Simulation summary

Task: estimate the rev-vdW-DF2 result for triclinic Ga₄Al₃As₇ [#1] (remark: doubtful: it includes the strain energy of another functional's geometry).
Answer: energy measured from that of the C2 ordering with an unlike-pair fraction of 62% -0.320 meV/atom